When C₆H₂Cl₄InN₂S₄ in Cmcm is calculated with r2SCAN+rVV10 shifted to the HSE06 gap, the refractive index at 589 nm (along a) is 2.79, the refractive index at 589 nm (along b) is 1.62 and the refractive index at 589 nm (along c) is 1.57.

When In3Ga4P6As in R3m (+3% biaxial strain in the (0001) plane) is calculated with r²SCAN, the calculated band gap is 0.73 eV.

We ran r2SCAN+U on Cd₄CrO₈Pa in R3m and found that its volume is 14.0 Å³ per atom.

When Zr5Cu4Zn in P4/mmm is calculated with r²SCAN, the colour CIELAB (L*) is 77, the colour CIELAB (a*) is 0.00, the colour CIELAB (b*) is 8 and the colour CIELAB (C*) is 8.

We ran HSE06+BSE on AgH₆RhSr in F-43m (same cell size and shape as CaAgRhH₆) and found that its refractive index at 589 nm with excitons is 2.476.

We ran r²SCAN on ScSrZn₁₇ in R3m (remark: metallic, and in good metals electrons carry most of the heat) and found that its bulk over shear modulus is 1.65, its longitudinal sound speed is 4.73 km/s, its transverse sound speed is 2.74 km/s, its mean sound speed is 3.04 km/s, its Debye temperature is 362 K and its minimum lattice thermal conductivity is 0.91 W/(m K).

When CuInSSe in I2₁2₁2₁ is calculated with r²SCAN, the electrons per atom (filled shells, Cu 3d) is 9.8, the band centre from the valence band top (filled shells, Cu 3d) is -1.77 eV, the electrons per atom (filled shells, In 5s) is 1.0, the band centre from the valence band top (filled shells, In 5s) is -6.85 eV, the electrons per atom (filled shells, In 5p) is 1.5 and the electrons per atom (filled shells, Se 4p) is 4.7.

We ran r²SCAN on Sc5IrPt2In2 in P4/mbm and found that its mean Bader charge (Sc) is 1.54 e, its mean Bader charge (Ir) is -2.59 e, its mean Bader charge (Pt) is -1.95 e and its mean Bader charge (In) is -0.61 e.

When Al₂CrCuIr₂Zr₂ in P-4m2 is calculated with r²SCAN, the field gradient Vzz (Al) is -0.72 ×10²¹ V/m², the field gradient's asymmetry (Al) is 0.01, the quadrupole coupling size (Al) is 2.55 MHz and the highest NQR line (Al) is 0.764 MHz.

When tin-119 Mössbauer spectra of AuS₃SnY in Pnma is calculated with r²SCAN, the isomer shift against CaSnO3 or SnO2 (Sn) is 3.31 mm/s, the quadrupole splitting (Sn) is 0.80 mm/s, the field gradient Vzz (Sn) is -8.71 ×10²¹ V/m² and the field gradient's asymmetry (Sn) is 0.80.

We ran r2SCAN+rVV10 with HSE06 band edges on Ir(001) in contact with rutile-type SiO₂(100) and found that its electron barrier is 3.35 eV.

When AlF₆MnTl in P312 is calculated with r2SCAN+U, the hole mass (in the ab plane) is 12 m_e and the hole mass (along c) is 11 m_e.

We ran r2SCAN with HSE06 band edges on Li on Ca's site in CaBi6V4O20 in P-1 (in the growth that favours it most) (remark: further charges may be stable) and found that its formation energy with Fermi level in mid gap is 0.13 eV.

We ran r²SCAN on Na₂Ni₂NpSe₄ in P-1 and found that its nearest neighbours (Ni–Se) is 2.41 Å, its nearest neighbours (Np–Se) is 2.83 Å and its nearest neighbours (Na–Se) is 3.02 Å.

When Mg on Ga's site next to Mg on Ga's site in zinc-blende GaAs in F-43m is calculated with HSE06, the net spin moment (charge -2) is 0 μB.

We ran r2SCAN+rVV10 with HSE06 band edges on Te-site I (I_Te) in NaCl-type strontium telluride and found that its transition level above valence band (+1/0) is 2.40 eV and its transition level below conduction band (+1/0) is 0.05 eV.

We ran r²SCAN on MgSe (magnesium selenide) in P-62m and found that its volume is 26.7 Å³ per atom.

We ran GAM on Fe₂PbRh₄Sn in Cmmm and found that its density of states within about 0.4 eV of the Fermi level is 0.822 states/eV per atom, its spin polarisation near the Fermi level is -63.72 % and its largest spin moment on one atom is 3.278 μB.

When holes in alpha-P3N5 in C2/c is calculated with HSE06 with spin–orbit coupling, the Seebeck coefficient at 300 K (doping 1e+18 per cm³) is 495 μV/K, the Seebeck coefficient at 300 K (doping 1e+19 per cm³) is 299 μV/K and the Seebeck coefficient at 300 K (doping 1e+20 per cm³) is 126 μV/K.

When Au₆PdTi in C2/m (+2% uniaxial deformation along [100]) is calculated with r²SCAN, the density of states within about 0.2 eV of the Fermi level is 0.573 states/eV per atom, the energy relative to the unstrained cell is 1.627 meV/atom and the uniaxial stress, positive in tension is 1.431 GPa.

We ran r²SCAN on GeMg₆Pb₂ in Immm and found that its electrons per atom (filled shells, Pb 6s) is 1.8, its band centre from the valence band top (filled shells, Pb 6s) is -9.36 eV, its electrons per atom (filled shells, Pb 6p) is 4.7, its band centre from the valence band top (filled shells, Pb 6p) is -2.43 eV, its electrons per atom (filled shells, Ge 4s) is 1.7 and its band centre from the valence band top (filled shells, Ge 4s) is -8.89 eV.

We ran r²SCAN on La₆O₂₆Sr₂₁ in P1 and found that its volume is 17.6 Å³ per atom.

When amorphous Ta₀.₄₃Ti₀.₃₃Si₀.₂₄O₂.₂₁₅ is calculated with r2SCAN+rVV10 (remark: a learned potential made the glass), the density is 5.350 g/cm³, the Young's modulus is 85.232 GPa, the mean coordination of the cations is 5.076, the mean bond length is 1.866 Å and the formation energy is -3.074 eV/atom.

We ran r2SCAN+rVV10 with HSE06 band edges on cubic AlP(110) grown on tetragonal CuAlS₂(110), coincidence cell 3 (remark: this method missed its lab check) and found that its valence offset (film less substrate) is 0.31 eV and its conduction offset (film less substrate) is -0.56 eV.